{"formula": "AgCuGa2O4", "sg": "P-6m2", "case": "at 300 K", "xc": "DFT (r2SCAN)", "phonon frequency at which cumulative κ_lat reaches 50% of the total [cm^-1]": 82, "phonon frequency at which cumulative κ_lat reaches 90% of the total [cm^-1]": 204}
{"formula": "In2TeSe2", "sg": "C2/m", "case": "at 300 K", "xc": "r2SCAN+rVV10", "phonon frequency at which cumulative κ_lat reaches 50% of the total [cm^-1]": 35, "phonon frequency at which cumulative κ_lat reaches 90% of the total [cm^-1]": 74}
{"formula": "Bi4CaO13Si3", "sg": "P63, No. 173", "case": "300 K", "xc": "DFT (r2SCAN)", "phonon frequency at which cumulative κ_lat reaches 50% of the total [cm^-1]": 43, "phonon frequency at which cumulative κ_lat reaches 90% of the total [cm^-1]": 345}
{"formula": "Hg2Sb2O7 (mercury pyroantimonate)", "sg": "Fd-3m, No. 227", "case": "600 K", "xc": "DFT (r2SCAN)", "phonon frequency at which cumulative κ_lat reaches 50% of the total [cm^-1]": 46, "phonon frequency at which cumulative κ_lat reaches 90% of the total [cm^-1]": 296}
{"formula": "Cu2GaMnSe4", "sg": "I-42m, No. 121", "case": "300 K", "xc": "DFT (r2SCAN)", "phonon frequency at which cumulative κ_lat reaches 50% of the total [cm^-1]": 33, "phonon frequency at which cumulative κ_lat reaches 90% of the total [cm^-1]": 82}
{"formula": "GeNa2O6Te", "sg": "P-31c, No. 163", "case": "300 K", "xc": "DFT (r2SCAN)", "phonon frequency at which cumulative κ_lat reaches 50% of the total [cm^-1]": 80, "phonon frequency at which cumulative κ_lat reaches 90% of the total [cm^-1]": 185}
{"formula": "CaFeLaO6Ta", "sg": "Pc, No. 7", "case": "300 K", "xc": "r2SCAN+U", "phonon frequency at which cumulative κ_lat reaches 50% of the total [cm^-1]": 50, "phonon frequency at which cumulative κ_lat reaches 90% of the total [cm^-1]": 195}
{"formula": "CsAlF4·2H2O", "sg": "C2/c", "case": "at 300 K", "xc": "DFT (r2SCAN)", "phonon frequency at which cumulative κ_lat reaches 50% of the total [cm^-1]": 45, "phonon frequency at which cumulative κ_lat reaches 90% of the total [cm^-1]": 349}
{"formula": "orthorhombic perovskite bismuth indate", "sg": "Pna21, No. 33", "case": "300 K", "xc": "DFT (r2SCAN)", "phonon frequency at which cumulative κ_lat reaches 50% of the total [cm^-1]": 38, "phonon frequency at which cumulative κ_lat reaches 90% of the total [cm^-1]": 135}
{"formula": "B2Cu2S3Se", "sg": "C2, No. 5", "case": "600 K", "xc": "DFT (r2SCAN)", "phonon frequency at which cumulative κ_lat reaches 50% of the total [cm^-1]": 48, "phonon frequency at which cumulative κ_lat reaches 90% of the total [cm^-1]": 98}
{"formula": "Sc3SnS6", "sg": "R-3", "case": "at 300 K", "xc": "DFT (r2SCAN)", "phonon frequency at which cumulative κ_lat reaches 50% of the total [cm^-1]": 41, "phonon frequency at which cumulative κ_lat reaches 90% of the total [cm^-1]": 137}
{"formula": "Au2O4Pd", "sg": "P4/ncc, No. 130", "case": "300 K", "xc": "DFT (r2SCAN)", "phonon frequency at which cumulative κ_lat reaches 50% of the total [cm^-1]": 66, "phonon frequency at which cumulative κ_lat reaches 90% of the total [cm^-1]": 148}
{"formula": "Gd2GeO5", "sg": "Pnma, No. 62", "case": "600 K", "xc": "DFT (r2SCAN)", "phonon frequency at which cumulative κ_lat reaches 50% of the total [cm^-1]": 45, "phonon frequency at which cumulative κ_lat reaches 90% of the total [cm^-1]": 147}
{"formula": "AuAlCr4S8", "sg": "F-43m", "case": "at 600 K", "xc": "DFT (r2SCAN)", "phonon frequency at which cumulative κ_lat reaches 50% of the total [cm^-1]": 51, "phonon frequency at which cumulative κ_lat reaches 90% of the total [cm^-1]": 217}
{"formula": "olivine-type Mn2Se4Sn", "case": "300 K", "xc": "r2SCAN+rVV10", "phonon frequency at which cumulative κ_lat reaches 50% of the total [cm^-1]": 32, "phonon frequency at which cumulative κ_lat reaches 90% of the total [cm^-1]": 76}
{"formula": "Cr2MoO6Si", "sg": "P1, No. 1", "case": "600 K", "xc": "r2SCAN+U", "phonon frequency at which cumulative κ_lat reaches 50% of the total [cm^-1]": 92, "phonon frequency at which cumulative κ_lat reaches 90% of the total [cm^-1]": 210}
{"formula": "Bi4Te7V", "sg": "P-3m1, No. 164", "case": "300 K", "xc": "r2SCAN+rVV10", "phonon frequency at which cumulative κ_lat reaches 50% of the total [cm^-1]": 27, "phonon frequency at which cumulative κ_lat reaches 90% of the total [cm^-1]": 80}
{"formula": "CsZr2(PO4)3 (cesium zirconium phosphate)", "sg": "R-3c, No. 167", "case": "300 K", "xc": "DFT (r2SCAN)", "phonon frequency at which cumulative κ_lat reaches 50% of the total [cm^-1]": 78, "phonon frequency at which cumulative κ_lat reaches 90% of the total [cm^-1]": 236}
{"formula": "B3 beryllium telluride", "case": "600 K", "xc": "DFT (r2SCAN)", "phonon frequency at which cumulative κ_lat reaches 50% of the total [cm^-1]": 90, "phonon frequency at which cumulative κ_lat reaches 90% of the total [cm^-1]": 126}
{"formula": "EuRbS4Si", "sg": "P212121, No. 19", "case": "300 K", "xc": "r2SCAN+rVV10", "phonon frequency at which cumulative κ_lat reaches 50% of the total [cm^-1]": 29, "phonon frequency at which cumulative κ_lat reaches 90% of the total [cm^-1]": 61}
{"formula": "B2Ba2ClO6Yb", "sg": "P21/m, No. 11", "case": "600 K", "xc": "DFT (r2SCAN)", "phonon frequency at which cumulative κ_lat reaches 50% of the total [cm^-1]": 44, "phonon frequency at which cumulative κ_lat reaches 90% of the total [cm^-1]": 219}
{"formula": "Ba2OTe", "sg": "Cmcm", "case": "at 300 K", "xc": "r2SCAN+rVV10", "phonon frequency at which cumulative κ_lat reaches 50% of the total [cm^-1]": 46, "phonon frequency at which cumulative κ_lat reaches 90% of the total [cm^-1]": 224}
{"formula": "BaB4Se7", "sg": "Pmn21", "case": "at 600 K", "xc": "DFT (r2SCAN)", "phonon frequency at which cumulative κ_lat reaches 50% of the total [cm^-1]": 46, "phonon frequency at which cumulative κ_lat reaches 90% of the total [cm^-1]": 189}
{"formula": "Zr2SeS3", "sg": "Pmn21", "case": "at 300 K", "xc": "r2SCAN+rVV10", "phonon frequency at which cumulative κ_lat reaches 50% of the total [cm^-1]": 42, "phonon frequency at which cumulative κ_lat reaches 90% of the total [cm^-1]": 123}
{"formula": "Rb2Ti(IO3)6", "sg": "R-3", "case": "at 300 K", "xc": "DFT (r2SCAN)", "phonon frequency at which cumulative κ_lat reaches 50% of the total [cm^-1]": 35, "phonon frequency at which cumulative κ_lat reaches 90% of the total [cm^-1]": 206}
{"formula": "Aurivillius-phase lead bismuth niobate", "sg": "Cmc21, No. 36", "case": "300 K", "xc": "DFT (r2SCAN)", "phonon frequency at which cumulative κ_lat reaches 50% of the total [cm^-1]": 121, "phonon frequency at which cumulative κ_lat reaches 90% of the total [cm^-1]": 514}
{"formula": "La2TeO6 (lanthanum orthotellurate)", "sg": "P212121, No. 19", "case": "300 K", "xc": "DFT (r2SCAN)", "phonon frequency at which cumulative κ_lat reaches 50% of the total [cm^-1]": 45, "phonon frequency at which cumulative κ_lat reaches 90% of the total [cm^-1]": 97}
{"formula": "BaS2Zn", "sg": "Pnma, No. 62", "case": "300 K", "xc": "r2SCAN+rVV10", "phonon frequency at which cumulative κ_lat reaches 50% of the total [cm^-1]": 65, "phonon frequency at which cumulative κ_lat reaches 90% of the total [cm^-1]": 187}
{"formula": "poitevinite (CuSO4·H2O)", "case": "300 K", "xc": "DFT (r2SCAN)", "phonon frequency at which cumulative κ_lat reaches 50% of the total [cm^-1]": 56, "phonon frequency at which cumulative κ_lat reaches 90% of the total [cm^-1]": 164}
{"formula": "Gd2GeI2", "sg": "P-3m1, No. 164", "case": "600 K", "xc": "r2SCAN+rVV10", "phonon frequency at which cumulative κ_lat reaches 50% of the total [cm^-1]": 42, "phonon frequency at which cumulative κ_lat reaches 90% of the total [cm^-1]": 98}
{"formula": "Dy3GaNiSe7", "sg": "P63, No. 173", "case": "600 K", "xc": "DFT (r2SCAN)", "phonon frequency at which cumulative κ_lat reaches 50% of the total [cm^-1]": 28, "phonon frequency at which cumulative κ_lat reaches 90% of the total [cm^-1]": 72}
{"formula": "LaO6SbSn", "sg": "P312, No. 149", "case": "300 K", "xc": "DFT (r2SCAN)", "phonon frequency at which cumulative κ_lat reaches 50% of the total [cm^-1]": 69, "phonon frequency at which cumulative κ_lat reaches 90% of the total [cm^-1]": 201}